{"compound": "ordered Ba0.5Sr0.5AmO3", "space_group": "P2_1/m, monoclinic", "method": "DFT (r2SCAN)", "principal component of the electric field gradient at the barium site [×10²¹ V/m²]": -6.42, "Ba-site field-gradient asymmetry parameter": 0.31, "size of the Ba NMR quadrupolar coupling CQ [MHz]": 36.7, "highest zero-field quadrupole resonance frequency of the Ba nuclei [MHz]": 18.6, "principal component of the electric field gradient at the strontium site [×10²¹ V/m²]": -6.48, "Sr-site field-gradient asymmetry parameter": 0.12}
{"compound": "BiSbP", "space_group": "P-1, triclinic", "method": "r2SCAN+rVV10", "nearest-neighbour P–P distance [angstrom]": 2.20, "first-neighbor distance r(Sb–P) [angstrom]": 2.59, "first-neighbor distance r(Bi–P) [angstrom]": 2.74}
{"compound": "Hf3WSe5Te3", "space_group": "P3m1, trigonal", "method": "rVV10", "lowest ω_opt(Γ) (< 0 if imaginary) [cm⁻¹]": 15.45}
{"compound": "MoCl4", "space_group": "P-31m, trigonal", "method": "r2SCAN+U+rVV10", "average volume per atom [Å3/atom]": 25.1}
{"compound": "Sr3Si2P4", "space_group": "C2/c, monoclinic", "system": "conduction electrons", "method": "HSE06+SOC", "Seebeck coefficient α for a doping density of 1e+20/cm³ at 300 K [μV/K]": -87, "Seebeck coefficient α for a doping density of 1e+21/cm³ at 300 K [μV/K]": -36}
{"compound": "C14H19NO4", "space_group": "P-1, triclinic", "method": "hybrid DFT (HSE06)", "calculated band gap Eg [eV]": 4.62}
{"compound": "Ba3Pt2Ga4", "space_group": "C2/m", "method": "DFT (r2SCAN)", "Ga 4p electron count per atom (filled states)": 2.5, "occupied Ga 4p band center relative to the Fermi level [eV]": -2.31}
{"compound": "La3Rh3Si2", "space_group": "Pnma, orthorhombic", "method": "DFT (r2SCAN)", "average Bader volume of La [Å3]": 22.8, "average Bader volume of Rh [Å3]": 24.0, "average Bader volume of Si [Å3]": 16.8}
{"compound": "orthorhombic CoSb2", "method": "HSE06+SOC", "relaxation-time-normalized electrical conductivity of the undoped crystal parallel to the c axis at 300 K [×10¹⁸ per Ω m s]": 720, "relaxation-time-normalized electrical conductivity of the undoped crystal parallel to the c axis at 600 K [×10¹⁸ per Ω m s]": 720, "relaxation-time-normalized electrical conductivity of the undoped crystal parallel to the c axis at 900 K [×10¹⁸ per Ω m s]": 730}
{"compound": "AgV4S8", "space_group": "F-43m, cubic", "method": "DFT (r2SCAN)", "ħω_p (intraband, unscreened) [eV]": 1.47, "lowest-energy plasmon [eV]": 6.66, "fraction of incident sunlight absorbed by an opaque specimen [%]": 63, "luminous transmittance T_lum for a 10 nm thin film [%]": 53, "average interband ε₂ between 800 and 2500 nm": 14}
{"compound": "Na3VP3O9N", "space_group": "P213", "method": "r2SCAN+U", "saturation magnetization [T]": 0.11}
{"compound": "YbP5O14", "space_group": "C2/c, monoclinic", "method": "DFT (r2SCAN)", "unsigned on-site spin magnetic moment (Yb, w/ SOC) [μB]": 0.89, "net spin magnetisation including spin-orbit coupling [μB per formula unit]": 0.92}
{"compound": "LiTaO3", "space_group": "P-1, triclinic", "method": "DFT (r2SCAN)", "bulk modulus B [GPa]": 78, "experimental value": "LiTaO3 (trigonal, R3c): bulk modulus = 126.36 GPa (298 K, adiabatic, Hill average of single-crystal elastic constants)"}
{"compound": "BeHBr", "space_group": "Cmc2_1, orthorhombic", "method": "r2SCAN+rVV10", "intralayer electron effective mass [m₀]": 0.51, "electron effective mass mn* (density of states) [m₀]": 1.4, "effective density of states for electrons at T = 300 K [cm^-3]": 4.3e+19, "splitting between the lowest and second-lowest conduction bands [eV]": 0.89, "effective mass (holes) [m₀]": 1.3, "effective hole mass in the layer plane [m₀]": 1.7}
{"compound": "Na2ZnPbSeS3", "space_group": "Cm", "method": "DFT (PBEsol)", "remark": "doubtful: the gap is so narrow that the bands may be inverted", "hole conductivity effective mass (directional harmonic mean) [m₀]": 1.375}
{"compound": "ordered InSe0.5S0.5", "space_group": "P3m1, trigonal", "system": "free holes", "method": "r2SCAN+SOC", "remark": "The undoped crystal's own electrons and holes change the coefficient by 10 μV/K or more up to 10¹⁸ per cm³ at 900 K, and the second set's often at heavier doping and lower temperature too. Those values hang on the gap, and on giving electrons and holes the same relaxation time. r2SCAN usually makes a gap too narrow. HSE06 gives these bands a gap of 1.04 eV", "maximum power factor per unit relaxation time (PF/τ) at 300 K [×10¹⁰ W/(m K² s)]": 6.4, "maximum power factor per unit relaxation time (PF/τ) at 600 K [×10¹⁰ W/(m K² s)]": 16, "maximum power factor per unit relaxation time (PF/τ) at 900 K [×10¹⁰ W/(m K² s)]": 26}
{"compound": "Sc4RuCu3", "space_group": "P4/mmm, tetragonal", "method": "DFT (r2SCAN)", "density of electronic states at εF [per eV per atom]": 0.64}
{"compound": "6H-BaTiO3", "method": "r2SCANh", "calculated direct gap Eg^dir [eV]": 3.09, "calculated band gap including spin-orbit coupling [eV]": 3.09, "density ρ [g/cc]": 5.91, "decomposition energy (negative if stable) [meV/atom]": 7, "experimental value": "density = 5.806 g/cm³ (hexagonal); BaTiO3 (tetragonal, P4mm): smallest direct gap = 3.05 eV (single crystal, 298 K, from k^2 extrapolation, optical absorption edge), band gap = 3.3 eV"}
{"compound": "La2AgAu3", "space_group": "Imm2", "method": "DFT (r2SCAN)", "principal component of the electric field gradient at the silver site [×10²¹ V/m²]": 13.0, "Ag-site field-gradient asymmetry parameter": 0.93}
{"compound": "orthorhombic MoO3(100)/orthorhombic Bi2SiO5(100) interface", "method": "r2SCAN+rVV10", "minimum interfacial distance [angstrom]": 2.73}
{"compound": "Ba2GdGaS5", "space_group": "P-1, triclinic", "method": "r2SCAN+rVV10", "net magnetization [μ_B/atom]": 0.00}
{"compound": "ordered Mg0.125Zn0.875S0.625Se0.375", "space_group": "P3m1, trigonal", "method": "DFT (PBEsol)", "hole conductivity effective mass (directional harmonic mean) [m₀]": 0.383}
{"compound": "TiPtSi", "space_group": "F-43m, cubic", "method": "DSH", "calculated minimum direct band gap [eV]": 2.527}
{"compound": "Ru3Ir", "space_group": "P63/mmc", "method": "DFT (r2SCAN)", "interband ε2 at 3 eV": 32, "interband ε2 at 5 eV": 8.8}